DFT results

Crystal	Symmetry	Functional	Bulk elastic modulus [GPa]
MoPd2Pt3	Cmmm	DFT-r2SCAN	250
Cs6Ni5F16 (cesium nickel fluoride)	Cmce, no. 64	r2SCAN+U	35